DFT results

| compound | space group | theory | bulk modulus [GPa] |
|---|---|---|---|
| C14H14O2S | Pc | r²SCAN+rVV10 | 11 |
| molybdomenite (PbSeO$_{3}$) | - | r²SCAN | 45 |